Calculated properties

ZrCaAs2 in No. 141, spin-orbit: if heavy by isotropic Eliashberg theory in r2SCAN -> isotropic Eliashberg T_c (r2SCAN, SOC-corrected where applicable) 0.0 K
Nb4CP3 in P63/mmc, spin-orbit: if heavy by isotropic Eliashberg theory in r2SCAN -> isotropic Eliashberg T_c (r2SCAN, SOC-corrected where applicable) 0.0 K
IrV2C in No. 194, spin-orbit: if heavy by Eliashberg theory (on r2SCAN's linear response, with PBEsol's spin-orbit correction) -> isotropic Eliashberg T_c (r2SCAN, SOC-corrected where applicable) 0.4 K, T_c (anisotropic Eliashberg, r2SCAN, any SOC correction included) 0.5 K, λ 0.392, electron-phonon-coupling-weighted log-average phonon energy 27.3 meV, electronic heat capacity coefficient calculated with r2SCAN, after any correction for spin-orbit interaction 8.29 mJ/(mol K²), clean-limit London penetration depth (r2SCAN, with any spin-orbit correction) 52 nm
Sc3MgZr4VTc15 in P3m1, spin-orbit: if heavy by isotropic Eliashberg theory in r2SCAN -> isotropic Eliashberg T_c (r2SCAN, SOC-corrected where applicable) 9.3 K